| Compound | Space group | Theory | Result |
|---|---|---|---|
| ordered Al0.8In0.2N | R-3m | PET-OMat-S (machine-learned potential) | volume of the conventional unit cell (hexagonal axes) 278.9 Å³; number of atoms in the cell 30 |
| CaCu4In2Sn | R-3m | SOGGA | conventional cell volume (hexagonal axes) 447.7 Å³; number of formula units Z 3 |
| BiFeO3 | R-3 | r²SCAN+U | unit cell volume (hexagonal axes, 30 atoms) 468.3 Å³ |
| PtZnSi4N4 | P42/mcm | r2SCAN | volume of the conventional unit cell (Z = 2) 580.0 Å³ |
| CaCd2As2 | P-3m1 | HSE06 | unit cell volume 121.8 Å³; number of formula units Z 1 |
| La-123 (La-123) | - | r2SCAN | unit cell volume (Z = 1) 179.2 Å³ |
| DyCo4B | P6/mmm | PBE | unit cell volume (Z = 2) 148.0 Å³ |
| In2Ga3N5 | Cm | r2SCAN | cell volume 259.8 Å³; number of formula units Z 2; volume per atom 12.99 Å³ |